DFT results

| formula | space group | method | remark | result |
|---|---|---|---|---|
| Na₂TeO₃ | P2₁/c, #14 | r2SCAN+rVV10 | - | unit-cell volume 337.0 Å³; number of atoms in the cell 24; volume per atom 14.04 Å³ |
| HfNb2O5 | P-1 | r²SCAN | - | cell volume V 899.2 Å³; number of atoms in the cell 64 |
| Sr₂Nb₂O₇ | C2/m, #12 | r²SCAN | - | unit cell volume 392.5 Å³; number of atoms in the cell 22 |
| CsAlS₂ | Ama2, #40 | GGA-PBEsol | - | unit-cell volume 534.6 Å³; number of formula units Z 4; volume per atom 33.42 Å³ |
| NaGeBr₃ | Cmcm, #63 | r2SCAN+rVV10 | - | unit cell volume 539.6 Å³; number of atoms in the cell 20 |
| CaLaCo₄B₄ | P4/mmm, #123 | r²SCAN | - | volume of the conventional unit cell 127.8 Å³; number of formula units Z 1 |
| SbAs | P2/m, #10 | MACE-MPA-0 (machine-learned potential) | - | unit cell volume 110.7 Å³; number of atoms in the cell 4 |
| MgZnSSe | P-4m2 | N12 | - | volume of the unit cell 177.7 Å³; number of atoms in the cell 8 |
| LiBa₂LaTe₄ | P2/m, #10 | r2SCAN+rVV10 | - | cell volume (Z = 1) 300.2 Å³ |
| Pb₃HfTi₂O₉ | Pm, #6 | GGA-PBEsol | - | unit-cell volume 196.2 Å³; number of atoms in the cell 15 |
| Na₄CuAgAs₂ | C2/m, #12 | r²SCAN | - | volume of the conventional unit cell (16 atoms) 346.6 Å³; volume per atom 21.66 Å³ |
| KZnSbBr2Cl4 | C2 | r2SCAN+rVV10 | - | unit-cell volume (18 atoms) 532.4 Å³ |
| rock-salt GeC | Fm3̄m, #225 | r²SCAN | - | unit cell volume (8 atoms) 82.05 Å³ |
| PtSb2 | P-3m1 | r²SCAN | - | unit-cell volume 71.81 Å³; number of formula units Z 1 |
| CrIrSe | Cmcm | rVV10 | - | cell volume 220.9 Å³; number of formula units Z 4 |
| Li3CeSb2 | P-3m1 | r²SCAN | - | cell volume (6 atoms) 137.1 Å³ |
| Sr₂NiTeO₆ | I4/m, #87 | SevenNet-0+D3(BJ) (machine-learned potential) | not the ground state | unit cell volume (20 atoms) 250.7 Å³ |
| NbO | Pm3̄m, #221 | DFT-LDA | - | unit cell volume (6 atoms) 73.90 Å³ |
| Ga4NP2As | Cm | SOGGA | - | unit cell volume (16 atoms) 287.2 Å³; volume per atom 17.95 Å³ |
| In₅GaAs₂Sb₄ | C2, #5 | HSE | - | unit-cell volume (24 atoms) 760.7 Å³ |
| PbTi₂NbO₆ | R32, #155 | SevenNet-l3i5 (machine-learned potential) | - | unit-cell volume (hexagonal axes, 30 atoms) 362.2 Å³ |
| alpha-Si₃N₄ | P31c, #159 | HSE | - | conventional cell volume (28 atoms) 291.8 Å³ |
| ordered Si₀.₅Ge₀.₅PBr | C2, #5 | rev-vdW-DF2 | - | unit-cell volume 340.0 Å³; number of atoms in the cell 12 |
| SrHN | Pnma | GGA-PBEsol | - | cell volume V (12 atoms) 162.2 Å³ |
| Pb₂CGe | R3m, #160 | GGA-PBEsol | - | cell volume V (hexagonal axes, 12 atoms) 296.9 Å³ |
| Li₂HgSiSe₄ | Pmn2₁, #31 | r2SCAN+rVV10 | - | unit cell volume (Z = 2) 379.8 Å³; volume per atom 23.74 Å³ |
| GaP | Pa3̄, #205 | r²SCAN | - | conventional cell volume 303.1 Å³; number of formula units Z 8 |
| Cd₂Mg₆S₇Se | Cm, #8 | PBEsol+D3(BJ) | - | cell volume V 743.9 Å³; number of formula units Z 2; volume per atom 23.25 Å³ |
| CSe₂ | Pnma, #62 | r2SCAN+D3(BJ) | - | volume of the conventional unit cell 350.7 Å³; number of atoms in the cell 12 |
| SnS₂ | Fd3̄m, #227 | r²SCAN | - | unit cell volume 1135 Å³; number of atoms in the cell 48; volume per atom 23.65 Å³ |
| LaCuCoP₂ | I4̄m2, #119 | MACE-MPA-0 (machine-learned potential) | doubtful: it relaxed to a cell whose proportions differ from the given one's by over 8% | cell volume V (Z = 2) 163.8 Å³ |
| Ba4Bi3CdO12 | R-3c | r²SCAN | - | unit cell volume (hexagonal axes) 1907 Å³; number of atoms in the cell 120 |